Calculated properties

[r²SCAN+rVV10 with HSE06 band edges] β-SnSe (space group Cmcm), Ni on Sn's site (remark: By its imaginary polar vibration the perfect crystal would distort at 0 K, and these numbers are for the undistorted form): E_rel (h⁺ capture at q = -1) = 0.42 eV
[HSE06] anapaite (Ca2Fe(PO4)2·4H2O), (001) face, terminated by O over OH, from the bulk band edges: conduction band minimum below the vacuum level = 1.83 eV
[r²SCAN+U and HSE06] aeschynite-type YCrWO6: high-frequency dielectric constant = 4.77, ionic permittivity = 12.6, RI = 2.19, linear birefringence = 0.093, normal-incidence reflectance below the band gap = 0.138, electronic dipole polarizability = 13.7 Å³ per formula unit
[r²SCAN shifted to the HSE06 gap] Li4NpO5 (space group I4/m): static index of refraction (electronic only) = 1.97, high-frequency dielectric constant = 3.87, 589 nm refractive index = 2.01, birefringence in the long-wavelength limit = 0.105, birefringence at 589 nm = 0.107, νd = 33